Computed values

Zr3SbSe8 (R-3m, no. 166)
functional: r2SCAN+rVV10
DOS(EF) (with SOC): 0.20 per eV per atom

Y2Ir4ZnGa3 (P-4m2, no. 115)
functional: r2SCAN
DOS(EF) (with SOC): 0.42 per eV per atom

ZnInAlTe2Se2 (P1, no. 1)
functional: r2SCAN+rVV10 and r2SCAN
maximum thickness-shear electromechanical coupling coefficient k²: 0.8 %
maximum e31,f: 0.14 C/m2
(e31,f²/ε)_max: 0.19 GPa

Sr18NiTi8O36 (C2/m, no. 12)
functional: r2SCAN
shear elastic modulus: 81 GPa
Young's modulus of elasticity: 204 GPa

Ag2PbZrCl8 (P-1, no. 2)
functional: r2SCAN+rVV10
average electron effective mass: 2.20 m_e

SrTaF6 (R-3m, no. 166)
functional: r2SCAN
electron DOS mass mde: 11 m_e
NC (300 K): 9.4e+20 per cm³
energy distance to the next-lowest conduction band with the same spin orientation: 0.00 eV
effective mass of holes: 33 m_e
effective hole mass for density of states calculations: 21 m_e
effective density of states in the valence band at 300 K: 2.3e+21 per cm³

PtSSe (P-3m1, no. 164), 2D form, 4-layer-thick film
functional: optB88-vdW
calculated energy band gap: 0.33 eV

MgTiN2 (I41/amd, no. 141), (100) facet, top layer MgTiN2, then MgTiN2
functional: r2SCAN
vertical relaxation of surface titanium (negative towards the centre of the slab): -0.14 Å
vertical relaxation of surface nitrogen (negative towards the centre of the slab): 0.01 Å
vertical relaxation of surface magnesium (negative towards the centre of the slab): 0.07 Å

CoCu2Ni (C2/m, no. 12)
functional: r2SCAN
magnetic moment: 0.54 μ_B/atom

RhPtNi2Cu4 (Fmm2, no. 42)
functional: r2SCAN
D_calc: 11.44 g/cm3
average distance from each atom to its closest neighbor: 2.527 Å
lattice parameter a: 5.276 Å
unit-cell parameter b: 7.100 Å
lattice parameter c: 10.38 Å
avg. distance from Pt to its 12 NNs: 2.596 Å

K2NaBiCl6 (P21/c, no. 14)
functional: r2SCAN+rVV10
band center ε_3p − E_VBM of occupied Cl states: -1.38 eV

Ca2Pt4CuSi3 (P-4m2, no. 115)
functional: r2SCAN
remark: elastically unstable
11 component of the elastic stiffness tensor in Voigt notation: 169 GPa
12 component of the elastic stiffness tensor in Voigt notation: 90.3 GPa
13 component of the elastic stiffness tensor in Voigt notation: 139 GPa
33 component of the elastic stiffness tensor in Voigt notation: 185 GPa
44 component of the elastic stiffness tensor in Voigt notation: 40.3 GPa
66 component of the elastic stiffness tensor in Voigt notation: -7.1 GPa